Calculated properties

| formula | space group | case | theory | remark | (0/−) thermodynamic transition level above the valence band edge [eV] | (0/−) thermodynamic transition level below the conduction band edge [eV] |
|---|---|---|---|---|---|---|
| SrGa2Si2O8 | P21/c | Li on Sr's site | DD-RSH-CAM | further charges may be stable | 2.74 | 5.86 |